First-principles data

| compound | symmetry | theory | result | measured |
|---|---|---|---|---|
| Cs2 F6 Se1 | P-3m1 | r2SCAN shifted to the HSE06 gap | refractive index at long wavelengths 1.65; electronic permittivity 2.71; refractive index at 589 nm 1.67; birefringence at long wavelengths 0.016; birefringence at 589 nm 0.015; Abbe number 36 | - |
| Ge1 Pd1 S1 | Pca21 | r2SCAN shifted to the HSE06 gap | refractive index at long wavelengths 4.55; electronic permittivity 20.7; refractive index at 589 nm 4.90; birefringence at long wavelengths 0.194; birefringence at 589 nm 0.774; onset of direct absorption at 1 per μm 0.92 eV | - |
| Br1 Ce1 Cl3 | C2/m | r2SCAN+rVV10 shifted to the HSE06 gap | refractive index at long wavelengths 2.35; electronic permittivity 5.50; refractive index at 589 nm 3.17; birefringence at long wavelengths 0.227; birefringence at 589 nm 0.609; onset of direct absorption at 1 per μm 1.90 eV | - |
| Cl4 In1 Tl1 | I41/amd | r2SCAN+rVV10 shifted to the HSE06 gap | refractive index at long wavelengths 1.76; electronic permittivity 3.10; refractive index at 589 nm 1.81; birefringence at long wavelengths 0.011; birefringence at 589 nm 0.007; Abbe number 24 | - |
| Ca1 Ce1 O2 Te1 | I4mm | r2SCAN shifted to the HSE06 gap | refractive index at long wavelengths 3.19; electronic permittivity 10.2; refractive index at 589 nm 2.44; birefringence at long wavelengths 0.630; birefringence at 589 nm 0.909; onset of direct absorption at 1 per μm 1.14 eV | - |
| LiWP2O7 | P21 | r2SCAN+U shifted to the HSE06 gap | refractive index at long wavelengths 1.69; electronic permittivity 2.86; refractive index at 589 nm 1.71; birefringence at long wavelengths 0.021; birefringence at 589 nm 0.023; Abbe number 52 | - |
| La1 Nb1 Ni2 Sn2 | Pmn21 | r2SCAN shifted to the HSE06 gap | refractive index at long wavelengths 5.13; electronic permittivity 26.3; refractive index at 589 nm 4.10; birefringence at long wavelengths 0.104; birefringence at 589 nm 0.031; onset of direct absorption at 1 per μm 0.56 eV | - |
| alpha-GaO(OH) | Pnma | r2SCAN shifted to the HSE06 gap | refractive index at long wavelengths 1.80; electronic permittivity 3.25; refractive index at 589 nm 1.82; birefringence at long wavelengths 0.008; birefringence at 589 nm 0.007; Abbe number 59 | refractive index = 1.827 (at 589 nm) |
| Ga1 I4 Y1 | C2/m | r2SCAN+rVV10 shifted to the HSE06 gap | refractive index at long wavelengths 2.27; electronic permittivity 5.13; refractive index at 589 nm 2.43; birefringence at long wavelengths 0.185; birefringence at 589 nm 0.290; onset of direct absorption at 1 per μm 3.05 eV | - |
| Al4 Mg2 O18 Si5 | P1 | r2SCAN shifted to the HSE06 gap | refractive index at long wavelengths 1.51; electronic permittivity 2.27; refractive index at 589 nm 1.52; birefringence at long wavelengths 0.010; birefringence at 589 nm 0.011; Abbe number 80 | Al4 Mg2 O18 Si5 (cordierite, Cccm): refractive index = 1.54 (at 589 nm), size of the birefringence = 0.01 |
| C18H24Cl2N4O2 | P-1 | r2SCAN+rVV10 shifted to the HSE06 gap | refractive index at long wavelengths 1.77; electronic permittivity 3.12; refractive index at 589 nm 1.81; birefringence at long wavelengths 0.356; birefringence at 589 nm 0.405; Abbe number 25 | - |
| SrAl2Ge2O8 | P-3 | r2SCAN shifted to the HSE06 gap | refractive index at long wavelengths 1.60; electronic permittivity 2.56; refractive index at 589 nm 1.61; birefringence at long wavelengths 0.006; birefringence at 589 nm 0.005; Abbe number 61 | - |
| Cs3 S8 Y3 Zr1 | R-3m | r2SCAN+rVV10 shifted to the HSE06 gap | refractive index at long wavelengths 2.20; electronic permittivity 4.84; refractive index at 589 nm 2.33; birefringence at long wavelengths 0.101; birefringence at 589 nm 0.137; onset of direct absorption at 1 per μm 3.08 eV | - |
| C6H16Br6N4O4Re | P-1 | r2SCAN+rVV10 shifted to the HSE06 gap | refractive index at long wavelengths 1.88; electronic permittivity 3.55; refractive index at 589 nm 1.96; birefringence at long wavelengths 0.237; birefringence at 589 nm 0.290; Abbe number 15 | - |
| Ag1 F6 K1 Li1 | C2 | r2SCAN shifted to the HSE06 gap | refractive index at long wavelengths 1.70; electronic permittivity 2.90; refractive index at 589 nm 1.82; birefringence at long wavelengths 0.083; birefringence at 589 nm 0.170; onset of direct absorption at 1 per μm 2.26 eV | - |
| O8 Pu1 Tl1 Y2 | Cmmm | r2SCAN shifted to the HSE06 gap | refractive index at long wavelengths 2.21; electronic permittivity 4.88; refractive index at 589 nm 2.33; birefringence at long wavelengths 0.157; birefringence at 589 nm 0.188; Abbe number 11 | - |